DFT results

We ran r2SCAN meta-GGA on Sc3AgGa2 (P4/mmm) and found that its 11 component of the elastic stiffness tensor in Voigt notation is 108 GPa, its 12 component of the elastic stiffness tensor in Voigt notation is 63.8 GPa, its 13 component of the elastic stiffness tensor in Voigt notation is 84.5 GPa, its 33 component of the elastic stiffness tensor in Voigt notation is 91.5 GPa, its 44 component of the elastic stiffness tensor in Voigt notation is 65.8 GPa and its 66 component of the elastic stiffness tensor in Voigt notation is 59.3 GPa.

When Sr3La3Si4 (Amm2) is calculated with r2SCAN meta-GGA, the 11 component of the elastic stiffness tensor in Voigt notation is 88.8 GPa, the 12 component of the elastic stiffness tensor in Voigt notation is 27.8 GPa, the 13 component of the elastic stiffness tensor in Voigt notation is 23.0 GPa, the 22 component of the elastic stiffness tensor in Voigt notation is 103 GPa, the 23 component of the elastic stiffness tensor in Voigt notation is 21.4 GPa and the 33 component of the elastic stiffness tensor in Voigt notation is 94.7 GPa.

We ran r2SCAN meta-GGA on LaCuS2 (P21/c) and found that its 44 component of the elastic stiffness tensor in Voigt notation is 42.2 GPa, its 55 component of the elastic stiffness tensor in Voigt notation is 35.8 GPa, its 66 component of the elastic stiffness tensor in Voigt notation is 50.7 GPa, its 15 component of the elastic stiffness tensor in Voigt notation is 3.2 GPa, its 25 component of the elastic stiffness tensor in Voigt notation is -4.4 GPa and its 35 component of the elastic stiffness tensor in Voigt notation is -4.0 GPa.

We ran r2SCAN meta-GGA on Mn4GeAs3 (Pmm2) and found that its 11 component of the elastic stiffness tensor in Voigt notation is 120 GPa, its 12 component of the elastic stiffness tensor in Voigt notation is 32.9 GPa, its 13 component of the elastic stiffness tensor in Voigt notation is 53.2 GPa, its 22 component of the elastic stiffness tensor in Voigt notation is 105 GPa, its 23 component of the elastic stiffness tensor in Voigt notation is 33.6 GPa and its 33 component of the elastic stiffness tensor in Voigt notation is 122 GPa.

When Sr4Au3Zn (Pmm2) is calculated with r2SCAN meta-GGA, the 11 component of the elastic stiffness tensor in Voigt notation is 52.8 GPa, the 12 component of the elastic stiffness tensor in Voigt notation is 31.3 GPa, the 13 component of the elastic stiffness tensor in Voigt notation is 27.3 GPa, the 22 component of the elastic stiffness tensor in Voigt notation is 60.9 GPa, the 23 component of the elastic stiffness tensor in Voigt notation is 30.3 GPa and the 33 component of the elastic stiffness tensor in Voigt notation is 49.3 GPa.

When Mn2CrS6 (C2/m) is calculated with r²SCAN+rVV10, the 44 component of the elastic stiffness tensor in Voigt notation is 29.4 GPa, the 55 component of the elastic stiffness tensor in Voigt notation is 27.0 GPa, the 66 component of the elastic stiffness tensor in Voigt notation is 21.9 GPa, the 15 component of the elastic stiffness tensor in Voigt notation is 17.1 GPa, the 25 component of the elastic stiffness tensor in Voigt notation is 2.5 GPa and the 35 component of the elastic stiffness tensor in Voigt notation is 24.1 GPa.

When Cr3Si4 (I4/mmm) is calculated with r2SCAN meta-GGA, the 11 component of the elastic stiffness tensor in Voigt notation is 343 GPa, the 12 component of the elastic stiffness tensor in Voigt notation is 163 GPa, the 13 component of the elastic stiffness tensor in Voigt notation is 132 GPa, the 33 component of the elastic stiffness tensor in Voigt notation is 472 GPa, the 44 component of the elastic stiffness tensor in Voigt notation is 219 GPa and the 66 component of the elastic stiffness tensor in Voigt notation is 204 GPa.

When SrMgF4 (P21/c) is calculated with r2SCAN meta-GGA (remark: elastically unstable), the 44 component of the elastic stiffness tensor in Voigt notation is 55.0 GPa, the 55 component of the elastic stiffness tensor in Voigt notation is 24.5 GPa, the 66 component of the elastic stiffness tensor in Voigt notation is -2.6 GPa, the 15 component of the elastic stiffness tensor in Voigt notation is -8.2 GPa, the 25 component of the elastic stiffness tensor in Voigt notation is -6.9 GPa and the 35 component of the elastic stiffness tensor in Voigt notation is -14.5 GPa.

When C6H18O8P2Zn (C2/c) is calculated with r²SCAN+rVV10, the 44 component of the elastic stiffness tensor in Voigt notation is 13.3 GPa, the 55 component of the elastic stiffness tensor in Voigt notation is 28.9 GPa, the 66 component of the elastic stiffness tensor in Voigt notation is 4.0 GPa, the 15 component of the elastic stiffness tensor in Voigt notation is 11.4 GPa, the 25 component of the elastic stiffness tensor in Voigt notation is 4.0 GPa and the 35 component of the elastic stiffness tensor in Voigt notation is 30.0 GPa.

When TaCoRhGa (F-43m) is calculated with r2SCAN meta-GGA, the 11 component of the elastic stiffness tensor in Voigt notation is 276 GPa, the 12 component of the elastic stiffness tensor in Voigt notation is 192 GPa and the 44 component of the elastic stiffness tensor in Voigt notation is 125 GPa.

We ran r2SCAN meta-GGA on W6Co6C (Fd-3m) and found that its 11 component of the elastic stiffness tensor in Voigt notation is 480 GPa, its 12 component of the elastic stiffness tensor in Voigt notation is 199 GPa and its 44 component of the elastic stiffness tensor in Voigt notation is 105 GPa.

We ran r2SCAN meta-GGA on Ca2AgSi3 (Fmmm) and found that its 11 component of the elastic stiffness tensor in Voigt notation is 188 GPa, its 12 component of the elastic stiffness tensor in Voigt notation is 22.1 GPa, its 13 component of the elastic stiffness tensor in Voigt notation is 50.2 GPa, its 22 component of the elastic stiffness tensor in Voigt notation is 92.5 GPa, its 23 component of the elastic stiffness tensor in Voigt notation is 21.5 GPa and its 33 component of the elastic stiffness tensor in Voigt notation is 190 GPa.

We ran r2SCAN meta-GGA on Sc3AgGa5 (P-62m) and found that its 11 component of the elastic stiffness tensor in Voigt notation is 142 GPa, its 12 component of the elastic stiffness tensor in Voigt notation is 72.3 GPa, its 13 component of the elastic stiffness tensor in Voigt notation is 62.5 GPa, its 33 component of the elastic stiffness tensor in Voigt notation is 162 GPa and its 44 component of the elastic stiffness tensor in Voigt notation is 76.8 GPa.

When CoAsTe (P21/c) is calculated with r2SCAN meta-GGA, the 46 component of the elastic stiffness tensor in Voigt notation is -20.8 GPa.

When C20H20N4O18Tb2 (P-1) is calculated with r²SCAN+rVV10, the 24 component of the elastic stiffness tensor in Voigt notation is 3.7 GPa, the 25 component of the elastic stiffness tensor in Voigt notation is 2.4 GPa, the 26 component of the elastic stiffness tensor in Voigt notation is 14.5 GPa, the 34 component of the elastic stiffness tensor in Voigt notation is -8.8 GPa, the 35 component of the elastic stiffness tensor in Voigt notation is -4.5 GPa and the 36 component of the elastic stiffness tensor in Voigt notation is 9.2 GPa.

When CuAlCl4 (Pna21) is calculated with r²SCAN+rVV10, the 44 component of the elastic stiffness tensor in Voigt notation is 8.9 GPa, the 55 component of the elastic stiffness tensor in Voigt notation is 7.3 GPa and the 66 component of the elastic stiffness tensor in Voigt notation is 10.1 GPa.

We ran r²SCAN+rVV10 on C4H7NO6P2S2 (P-1) and found that its 45 component of the elastic stiffness tensor in Voigt notation is 1.9 GPa, its 46 component of the elastic stiffness tensor in Voigt notation is 7.6 GPa and its 56 component of the elastic stiffness tensor in Voigt notation is 2.4 GPa.

We ran r2SCAN meta-GGA on Tl2PbCu(NO2)6 (Fmmm) and found that its 44 component of the elastic stiffness tensor in Voigt notation is 8.9 GPa, its 55 component of the elastic stiffness tensor in Voigt notation is 8.0 GPa and its 66 component of the elastic stiffness tensor in Voigt notation is 12.2 GPa.

When InSnF3 (Cm) is calculated with r²SCAN+rVV10, the 44 component of the elastic stiffness tensor in Voigt notation is 11.3 GPa, the 55 component of the elastic stiffness tensor in Voigt notation is 14.6 GPa, the 66 component of the elastic stiffness tensor in Voigt notation is 6.9 GPa, the 15 component of the elastic stiffness tensor in Voigt notation is 2.4 GPa, the 25 component of the elastic stiffness tensor in Voigt notation is -19.4 GPa and the 35 component of the elastic stiffness tensor in Voigt notation is -1.9 GPa.

When CdSnSbP (I212121) is calculated with r²SCAN+rVV10, the 11 component of the elastic stiffness tensor in Voigt notation is 70.1 GPa, the 12 component of the elastic stiffness tensor in Voigt notation is 42.8 GPa, the 13 component of the elastic stiffness tensor in Voigt notation is 42.4 GPa, the 22 component of the elastic stiffness tensor in Voigt notation is 76.9 GPa, the 23 component of the elastic stiffness tensor in Voigt notation is 43.9 GPa and the 33 component of the elastic stiffness tensor in Voigt notation is 74.4 GPa.

We ran r2SCAN meta-GGA on ordered Hf1.5Ti0.5CSe (P3m1) and found that its 11 component of the elastic stiffness tensor in Voigt notation is 310 GPa, its 12 component of the elastic stiffness tensor in Voigt notation is 87.2 GPa, its 13 component of the elastic stiffness tensor in Voigt notation is 95.1 GPa, its 33 component of the elastic stiffness tensor in Voigt notation is 328 GPa, its 44 component of the elastic stiffness tensor in Voigt notation is 135 GPa and its 14 component of the elastic stiffness tensor in Voigt notation is 4.4 GPa.

When Zn2VO3(PO4) (Cm) is calculated with r2SCAN meta-GGA, the 44 component of the elastic stiffness tensor in Voigt notation is 59.5 GPa, the 55 component of the elastic stiffness tensor in Voigt notation is 44.0 GPa, the 66 component of the elastic stiffness tensor in Voigt notation is 19.9 GPa, the 15 component of the elastic stiffness tensor in Voigt notation is 34.7 GPa, the 25 component of the elastic stiffness tensor in Voigt notation is 13.2 GPa and the 35 component of the elastic stiffness tensor in Voigt notation is 11.8 GPa.

We ran r2SCAN meta-GGA on Sr4Pd3Sn (Pmm2) and found that its 11 component of the elastic stiffness tensor in Voigt notation is 47.0 GPa, its 12 component of the elastic stiffness tensor in Voigt notation is 30.8 GPa, its 13 component of the elastic stiffness tensor in Voigt notation is 27.4 GPa, its 22 component of the elastic stiffness tensor in Voigt notation is 56.4 GPa, its 23 component of the elastic stiffness tensor in Voigt notation is 31.1 GPa and its 33 component of the elastic stiffness tensor in Voigt notation is 51.0 GPa.

When PtP2O7 (P-1) is calculated with r2SCAN meta-GGA, the 45 component of the elastic stiffness tensor in Voigt notation is -39.9 GPa, the 46 component of the elastic stiffness tensor in Voigt notation is -11.1 GPa and the 56 component of the elastic stiffness tensor in Voigt notation is 9.2 GPa.

When AlBC (P-6m2) is calculated with r2SCAN meta-GGA, the 11 component of the elastic stiffness tensor in Voigt notation is 598 GPa, the 12 component of the elastic stiffness tensor in Voigt notation is 86.7 GPa, the 13 component of the elastic stiffness tensor in Voigt notation is 40.9 GPa, the 33 component of the elastic stiffness tensor in Voigt notation is 261 GPa and the 44 component of the elastic stiffness tensor in Voigt notation is 127 GPa.

When Bi2(SeO3)3 (P21/c) is calculated with r2SCAN meta-GGA, the 44 component of the elastic stiffness tensor in Voigt notation is 30.8 GPa, the 55 component of the elastic stiffness tensor in Voigt notation is 12.5 GPa, the 66 component of the elastic stiffness tensor in Voigt notation is 18.6 GPa, the 15 component of the elastic stiffness tensor in Voigt notation is -12.0 GPa, the 25 component of the elastic stiffness tensor in Voigt notation is 2.0 GPa and the 35 component of the elastic stiffness tensor in Voigt notation is -0.8 GPa.

When TlMnZrF7 (Cmcm) is calculated with r²SCAN+U, the 44 component of the elastic stiffness tensor in Voigt notation is 17.8 GPa, the 55 component of the elastic stiffness tensor in Voigt notation is 15.9 GPa and the 66 component of the elastic stiffness tensor in Voigt notation is 22.8 GPa.

When berthierite (FeSb2S4) is calculated with r2SCAN meta-GGA, the 44 component of the elastic stiffness tensor in Voigt notation is 22.1 GPa, the 55 component of the elastic stiffness tensor in Voigt notation is 18.7 GPa and the 66 component of the elastic stiffness tensor in Voigt notation is 33.6 GPa.

When Ba2MgAgZn2 (Ibam) is calculated with r2SCAN meta-GGA, the 11 component of the elastic stiffness tensor in Voigt notation is 32.8 GPa, the 12 component of the elastic stiffness tensor in Voigt notation is 20.1 GPa, the 13 component of the elastic stiffness tensor in Voigt notation is 23.8 GPa, the 22 component of the elastic stiffness tensor in Voigt notation is 29.4 GPa, the 23 component of the elastic stiffness tensor in Voigt notation is 18.5 GPa and the 33 component of the elastic stiffness tensor in Voigt notation is 31.4 GPa.

When Nb2Mn3Ga (C2) is calculated with r2SCAN meta-GGA, the 11 component of the elastic stiffness tensor in Voigt notation is 237 GPa, the 12 component of the elastic stiffness tensor in Voigt notation is 60.5 GPa, the 13 component of the elastic stiffness tensor in Voigt notation is 50.5 GPa, the 22 component of the elastic stiffness tensor in Voigt notation is 244 GPa, the 23 component of the elastic stiffness tensor in Voigt notation is 61.2 GPa and the 33 component of the elastic stiffness tensor in Voigt notation is 277 GPa.

When Ga2CrS4 (P-1) is calculated with r²SCAN+rVV10, the 44 component of the elastic stiffness tensor in Voigt notation is 13.0 GPa, the 55 component of the elastic stiffness tensor in Voigt notation is 13.6 GPa, the 66 component of the elastic stiffness tensor in Voigt notation is 33.7 GPa, the 14 component of the elastic stiffness tensor in Voigt notation is -0.5 GPa, the 15 component of the elastic stiffness tensor in Voigt notation is 0.0 GPa and the 16 component of the elastic stiffness tensor in Voigt notation is 1.6 GPa.

We ran r2SCAN meta-GGA on Ni3InSn2 (P6/mmm) and found that its 11 component of the elastic stiffness tensor in Voigt notation is 199 GPa, its 12 component of the elastic stiffness tensor in Voigt notation is 96.9 GPa, its 13 component of the elastic stiffness tensor in Voigt notation is 71.3 GPa, its 33 component of the elastic stiffness tensor in Voigt notation is 247 GPa and its 44 component of the elastic stiffness tensor in Voigt notation is 57.0 GPa.